Q: What does HSEsol give for Zr₃C in Immm?
A: The unit cell volume (8 atoms) is 150.2 Å³.